Calculated properties

formula; symmetry; theory; specific heat at constant volume at 298 K [J/(g K)]
α-Sr2VO4; -; r2SCAN+U; 0.492
KGaP4O12; #12; DFT (r2SCAN); 0.667
calcium titanium oxide (CaTi2O5); #59; DFT (r2SCAN); 0.685
yttrium oxytungstate; #19; DFT (r2SCAN); 0.374
NaAsS2; #14; DFT (r2SCAN); 0.567
cadmium beryllium sulfide (Cd3BeS4); #215; DFT (r2SCAN); 0.374
Pr2O2Se; P-3m1; DFT (r2SCAN); 0.280